Computed values

crystal, space group, theory, mean on site force constant (Sr) [N/m], mean on site force constant (V) [N/m], mean on site force constant (O) [N/m], mean on site force constant (Cl) [N/m]
Sr2VO4Cl, Pbcm, r2SCAN, 105, 838, 233, 46